formula, symmetry, case, method, result
T′-CuLa2O4, -, "biaxial ε∥ = -1%, (001) plane", vdW-DF3-opt1, N(E) within ~0.2 eV of EF 0.114 states/eV per atom; energy difference ΔE with respect to the unstrained lattice 3.225 meV atom⁻¹; average in-plane stress (tensile positive) -3.390 GPa
hexagonal Cu7Rh, #187, pressure: 7.5 GPa, DFT (r2SCAN), N(E) within ~0.2 eV of EF 0.360 states/eV per atom
Bi-IV, -, "ε_[001] = +1.5%, uniaxial", DFT (PBEsol), N(E) within ~0.2 eV of EF 0.572 states/eV per atom; longitudinal stress in uniaxial tension (+) or compression (−) 0.825 GPa
orthorhombic Al3Ru3NbTi, #25, -, SCAN, N(E) within ~0.2 eV of EF 0.686 states/eV per atom
cubic IrFeTiHf, #216, -, OFR2, N(E) within ~0.2 eV of EF 0.521 states/eV per atom; average Fermi velocity 3.876 10⁵ m/s; near-EF spin polarization 51.65 %; largest atomic spin magnetic moment 1.492 μ_B
CuHfSc, -, "thin (100)-oriented layer, thickness ≈ 8 Å, Au substituted for the outermost Cu", DFT (r2SCAN), N(E) within ~0.2 eV of EF 0.727 states/eV per atom; near-EF spin polarization 2.47 %; largest atomic spin magnetic moment 0.359 μ_B
monoclinic ordered IrGe0.4Si0.6, #10, pressure: 4.5 GPa, DFT (PBEsol), N(E) within ~0.2 eV of EF 0.357 states/eV per atom
trigonal PtTe2, #164, -, LDA (VWN), N(E) within ~0.2 eV of EF 0.468 states/eV per atom